PBEsol predicts that cubic V$_6$GaIr in Pm$\bar{3}$ (1 + 1 superlattice) has a volume of 13.2 A^3/atom.

r2SCAN+rVV10 predicts that rhombohedral TlErS$_2$ in R$\bar{3}$m (at 300 K) has a 50% thermal conductivity accumulation frequency of 64 cm⁻¹ and a 90% thermal conductivity accumulation frequency of 130 cm⁻¹.

r2SCAN predicts that orthorhombic ordered Mg$_{0.5}$Zn$_{0.5}$F$_2$ in Pnc2 has a formation enthalpy of -3.21 eV/atom.

PBEsol predicts that a calcium atom occupying an iron lattice site (next to 4 Fe and 4 Ga) in D03 Fe$_3$Ga in Fm$\bar{3}$m (1 in 24) (remark: doubtful) has a total magnetic moment per cell of 46.12 μ_B.